[r2SCAN meta-GGA] Cu9SrSi2 (space group I41/amd, No. 141): plasma frequency = 3.93 eV, rms Fermi velocity = 4.43 ×10⁵ m/s, resistivity times mean free path = 15.1 ×10⁻¹⁶ Ω m², lowest plasma frequency = 3.79 eV, highest plasma frequency = 4.19 eV, resistivity times mean free path along best axis = 13.5 ×10⁻¹⁶ Ω m²
[r2SCAN meta-GGA] NiNb3Si3 (space group C2/m, No. 12): plasma frequency = 2.77 eV, rms Fermi velocity = 2.88 ×10⁵ m/s, resistivity times mean free path = 20.4 ×10⁻¹⁶ Ω m², lowest plasma frequency = 2.44 eV, highest plasma frequency = 3.00 eV, resistivity times mean free path along best axis = 16.3 ×10⁻¹⁶ Ω m²
[r2SCAN meta-GGA] Cr2CoRh9 (space group P4/mmm): plasma frequency = 6.02 eV, rms Fermi velocity = 4.63 ×10⁵ m/s, resistivity times mean free path = 6.79 ×10⁻¹⁶ Ω m², lowest plasma frequency = 5.56 eV, highest plasma frequency = 6.24 eV, resistivity times mean free path along best axis = 6.40 ×10⁻¹⁶ Ω m²
[r2SCAN meta-GGA] Rh4La5Si10 (space group P4/mbm, No. 127): plasma frequency = 2.66 eV, rms Fermi velocity = 3.32 ×10⁵ m/s, resistivity times mean free path = 24.7 ×10⁻¹⁶ Ω m², lowest plasma frequency = 1.98 eV, highest plasma frequency = 3.66 eV, resistivity times mean free path along best axis = 14.1 ×10⁻¹⁶ Ω m²
[r2SCAN meta-GGA] Mg6Rh5Zn (space group Immm): plasma frequency = 4.73 eV, rms Fermi velocity = 6.18 ×10⁵ m/s, resistivity times mean free path = 14.7 ×10⁻¹⁶ Ω m², lowest plasma frequency = 4.43 eV, highest plasma frequency = 4.91 eV, resistivity times mean free path along best axis = 14.2 ×10⁻¹⁶ Ω m²
[r2SCAN meta-GGA] Sr6CuZn (space group Amm2): plasma frequency = 1.99 eV, rms Fermi velocity = 2.67 ×10⁵ m/s, resistivity times mean free path = 36.8 ×10⁻¹⁶ Ω m², lowest plasma frequency = 1.72 eV, highest plasma frequency = 2.26 eV, resistivity times mean free path along best axis = 28.3 ×10⁻¹⁶ Ω m²
[r2SCAN meta-GGA] GaAg2Mg7 (space group P3m1, No. 156): plasma frequency = 5.57 eV, rms Fermi velocity = 8.50 ×10⁵ m/s, resistivity times mean free path = 14.5 ×10⁻¹⁶ Ω m², lowest plasma frequency = 4.61 eV, highest plasma frequency = 5.99 eV, resistivity times mean free path along best axis = 12.8 ×10⁻¹⁶ Ω m²
[r²SCAN+rVV10] Bi6SnCa2 (space group C2/m, No. 12): plasma frequency = 3.86 eV, rms Fermi velocity = 6.75 ×10⁵ m/s, resistivity times mean free path = 23.6 ×10⁻¹⁶ Ω m², lowest plasma frequency = 3.09 eV, highest plasma frequency = 4.27 eV, resistivity times mean free path along best axis = 19.3 ×10⁻¹⁶ Ω m²